Computed values

orthorhombic Pr$_{2}$Ni$_{2}$Sn in Immm by r2SCAN meta-GGA -> 400–700 nm absorption cross section per volume of a sphere in water in the small-particle limit 16 μm²/μm³, 700–1350 nm absorption cross section per volume of a sphere in water in the small-particle limit 4.9 μm²/μm³